Calculated properties

When RbMg2Cd2As3 (R-3m) is calculated with r²SCAN+rVV10, the number of electrons in occupied 4p states per As atom is 4.8 and the DOS-weighted average of E − E$_{VBM}$ over occupied As 4p states is -2.46 eV.
We ran r2SCAN meta-GGA on Pd$_6$Ag$_2$Sn (C2/m, monoclinic) and found that its number of electrons in occupied 4d states per Pd atom is 9.4, its centroid of the occupied Pd 4d PDOS (E$_F$ = 0) is -2.44 eV, its number of electrons in occupied 4d states per Ag atom is 9.8, its centroid of the occupied Ag 4d PDOS (E$_F$ = 0) is -4.32 eV, its number of electrons in occupied 5s states per Sn atom is 1.3 and its centroid of the occupied Sn 5s PDOS (E$_F$ = 0) is -8.12 eV.
We ran r2SCAN meta-GGA on CaPd4CuGa2 (R-3m) and found that its number of electrons in occupied 4d states per Pd atom is 9.4, its centroid of the occupied Pd 4d PDOS (E$_F$ = 0) is -3.28 eV, its number of electrons in occupied 3d states per Cu atom is 9.8, its centroid of the occupied Cu 3d PDOS (E$_F$ = 0) is -2.57 eV, its number of electrons in occupied 4s states per Ga atom is 1.3 and its centroid of the occupied Ga 4s PDOS (E$_F$ = 0) is -6.91 eV.
When C$_{12}$H$_{14}$O$_4$S$_3$ (P$\bar{1}$, triclinic) is calculated with r²SCAN+rVV10, the number of electrons in occupied 2p states per C atom is 3.0, the DOS-weighted average of E − E$_{VBM}$ over occupied C 2p states is -4.69 eV, the number of electrons in occupied 1s states per H atom is 0.7, the DOS-weighted average of E − E$_{VBM}$ over occupied H 1s states is -5.27 eV, the number of electrons in occupied 2p states per O atom is 4.8 and the DOS-weighted average of E − E$_{VBM}$ over occupied O 2p states is -3.44 eV.
We ran r2SCAN meta-GGA on Zr2Ti5Co2Rh (P4/mbm) and found that its number of electrons in occupied 4d states per Rh atom is 8.3 and its centroid of the occupied Rh 4d PDOS (E$_F$ = 0) is -3.43 eV.
When ScPd$_2$In$_4$ (P4/mmm, tetragonal) is calculated with r2SCAN meta-GGA, the number of electrons in occupied 3d states per Sc atom is 2.0, the centroid of the occupied Sc 3d PDOS (E$_F$ = 0) is -1.82 eV, the number of electrons in occupied 4d states per Pd atom is 9.3, the centroid of the occupied Pd 4d PDOS (E$_F$ = 0) is -3.34 eV, the number of electrons in occupied 5s states per In atom is 1.1 and the centroid of the occupied In 5s PDOS (E$_F$ = 0) is -5.92 eV.
When La$_2$ScSi$_2$ (P4/mbm, tetragonal) is calculated with r2SCAN meta-GGA, the number of electrons in occupied 5d states per La atom is 2.3, the centroid of the occupied La 5d PDOS (E$_F$ = 0) is -1.90 eV, the number of electrons in occupied 4f states per La atom is 0.1, the centroid of the occupied La 4f PDOS (E$_F$ = 0) is -1.45 eV, the number of electrons in occupied 3d states per Sc atom is 1.6 and the centroid of the occupied Sc 3d PDOS (E$_F$ = 0) is -1.31 eV.
We ran r2SCAN meta-GGA on ordered V$_3$W$_{0.75}$Mo$_{0.25}$ (P4/mmm, tetragonal) and found that its number of electrons in occupied 3d states per V atom is 3.9, its centroid of the occupied V 3d PDOS (E$_F$ = 0) is -1.45 eV, its number of electrons in occupied 5d states per W atom is 5.1, its centroid of the occupied W 5d PDOS (E$_F$ = 0) is -2.22 eV, its number of electrons in occupied 4d states per Mo atom is 5.5 and its centroid of the occupied Mo 4d PDOS (E$_F$ = 0) is -2.17 eV.